crystal; space group; case; method; average volume per atom [Å3/atom]
TiMo3N4; P2/m; +4.5% biaxial strain in the (001) plane; GGA-PBEsol; 10.4
Sr3YFe2O8; Cm; -; r2SCAN+U; 13.1